Al$_{2}$SnB$_{2}$O$_{6}$F$_{2}$ (I4$_{1}$/amd) was studied in r2SCAN shifted to the HSE06 gap, where its long-wavelength refractive index equals 1.60, its high-frequency dielectric constant equals 2.55, its optical constant n at 589 nm equals 1.62, its birefringence in the long-wavelength limit equals 0.009, its birefringence (λ = 589 nm) equals 0.011 and its reciprocal dispersive power equals 38.
Ba2ScSbO6 (Fm-3m) was studied in r2SCAN, where its first moment of the normalized barium partial phonon density of states equals 112 1/cm, its first moment of the normalized scandium partial phonon density of states equals 281 1/cm, its first moment of the normalized antimony partial phonon density of states equals 247 1/cm and its first moment of the normalized oxygen partial phonon density of states equals 394 1/cm.
Within r2SCAN, the (310) face of CuNa$_{2}$As (Cmcm) (outermost layer As, subsurface Na, from the bulk band edges) is found to have a surface electron affinity χ of 2.7 eV.
Within r2SCAN, AgPdSbO4 (Imma) is found to have a m$_{e}$* (DOS) of 0.39 m_0, a N$_{c}$ at room temperature of 6.2e+18 per cm³, an energy of the next conduction band above the lowest one of 0.86 eV, a hole eff. mass of 1.7 m_0, a hole DOS effective mass of 2.7 m_0 and a hole effective density of states (Nv) at room temperature of 1.1e+20 per cm³.
Within PET-MAD-S 1.6 (machine-learned potential), BiCuLi$_{2}$ (Cmcm) is found to have a compression modulus of 30 GPa.
InP(110) [F$\bar{4}$3m] on top of AgInS$_{2}$(110) [I$\bar{4}$2d], lattice match 2 was studied in HSE06 (remark: not checked against measurements), where its E$_{v}$(InP) - E$_{v}$(AgInS$_{2}$) equals 0.45 eV and its E$_{c}$(InP) - E$_{c}$(AgInS$_{2}$) equals 0.38 eV.
Within r2SCAN+U+rVV10, FeSrTlCl$_{5}$ (C2/c) is found to have a hole effective density of states (Nv) at room temperature of 1.3e+20 per cm³, an energy offset ΔE to the next same-spin valence band of 0.00 eV and an energy separation between the spin-up and spin-down valence-band maxima of 0.86 eV.
Within r2SCAN+rVV10, TaBaRbS$_{4}$ (Pnma) is found to have a conduction-band effective mass of 2.30 m_0.